Simulation summary

compound & symmetry & method & result \\
\hline
tetragonal YVRu$_2$ & P4/mmm & r2SCAN & vanadium site moment 0.20 μB \\
orthorhombic Ti$_2$Co$_3$Al & Cmmm & r2SCAN & titanium site moment -0.33 μB; aluminum site moment -0.03 μB \\
monoclinic ZrMnAu$_6$ & C2/m & r2SCAN & manganese site moment 4.36 μB \\
rhombohedral EuCd$_2$I$_6$ & R$\bar{3}$m & r²SCAN+rVV10 & europium site moment 6.91 μB \\
monoclinic KCuInCl$_6$ & C2 & r²SCAN+rVV10 & copper site moment 0.60 μB \\
monoclinic Rb$_2$NaNpCl$_6$ & P2$_1$/c & r²SCAN+U & neptunium site moment 3.70 μB \\
trigonal VOSe & P3m1 & r²SCAN+rVV10 & vanadium site moment 1.12 μB; oxygen site moment -0.03 μB; selenium site moment -0.20 μB \\
monoclinic LiNpCl$_5$ & C2/c & r²SCAN+rVV10 & neptunium site moment 2.85 μB \\
tetragonal NiFe2U & P4/mmm & r2SCAN & uranium site moment -1.73 μB; iron site moment 1.94 μB; nickel site moment 0.18 μB \\
monoclinic Na$_2$CuF$_4$ & P2$_1$/c & r²SCAN+U & copper site moment 0.80 μB \\
hexagonal Nb$_2$MnFe$_3$ & P6$_3$/mmc & r2SCAN & manganese site moment 2.79 μB \\
Ag3Mn3VSe8 & R-3m & r2SCAN & silver site moment -0.06 μB; manganese site moment 3.94 μB; vanadium site moment 1.76 μB \\
monoclinic RbVTe$_2$ & C2/c & r²SCAN+rVV10 & vanadium site moment 1.99 μB; tellurium site moment -0.10 μB \\
trigonal PbMnPuO$_6$ & P$\bar{3}$1c & r2SCAN & manganese site moment 2.44 μB; plutonium site moment 2.14 μB \\
orthorhombic Ba$_2$Pt$_2$In & Immm & r2SCAN & platinum site moment 0.05 μB; indium site moment 0.05 μB \\
SrSc2Ni9 & R-3m & r2SCAN & scandium site moment -0.10 μB \\
trigonal KTlWF$_6$ & P$\bar{3}$1c & r²SCAN+U & tungsten site moment 0.96 μB; fluorine site moment 0.03 μB \\
rhombohedral ordered Cs$_{1.5}$K$_{0.5}$O$_3$ & R$\bar{3}$c & r2SCAN & oxygen site moment 0.22 μB \\
monoclinic MnN$_2$F$_4$ & C2/m & r²SCAN+U+rVV10 & manganese site moment 2.38 μB \\
hexagonal Pd$_3$Pt$_3$Zn & P6$_3$/m & r2SCAN & palladium site moment 0.18 μB; platinum site moment 0.26 μB \\
tetragonal CrPt$_6$In & P4/mmm & r2SCAN & chromium site moment 3.02 μB \\
tetragonal MnNi$_7$Sb$_2$As$_2$ & I4/mmm & r2SCAN & manganese site moment 3.61 μB; arsenic site moment -0.03 μB \\
KSrFeCl5 & C2/c & r²SCAN+U+rVV10 & iron site moment 3.52 μB \\
tetragonal TiNi$_2$Ir & P4/mmm & r2SCAN & titanium site moment -0.11 μB; nickel site moment 0.37 μB; iridium site moment 0.12 μB \\
orthorhombic V$_{11}$Fe & Immm & r2SCAN & iron site moment -1.58 μB \\
tetragonal CrFe$_4$Pd$_{15}$ & P4/mmm & r2SCAN & chromium site moment -3.46 μB \\
tetragonal NbMnRu$_2$ & P4/mmm & r2SCAN & niobium site moment -0.05 μB; manganese site moment 3.71 μB; ruthenium site moment 0.18 μB \\
tetragonal GdYCr$_2$O$_8$ & I$\bar{4}$m2 & r²SCAN+U & gadolinium site moment 6.88 μB \\
monoclinic Na$_3$Mn$_2$PuS$_6$ & C2/m & r2SCAN & manganese site moment 4.07 μB; plutonium site moment 4.19 μB \\
ZnTiSn(PO4)3 & R3c & r²SCAN+U & titanium site moment 0.71 μB \\
rhombohedral Sc$_2$Zr & R32 & r2SCAN & zirconium site moment -0.15 μB \\
monoclinic FrPu$_2$Cl$_6$ & C2/m & r²SCAN+U & plutonium site moment 5.12 μB \\